Computed values

| formula | symmetry | functional | result |
|---|---|---|---|
| cubic Mg2Ca6N | Fm-3m | SOGGA | conventional cell volume 1065 Å³; number of atoms in the cell 36 |
| orthorhombic AlFrHBr3 | P212121 | HSE06+D3 | conventional cell volume (24 atoms) 757.0 Å³ |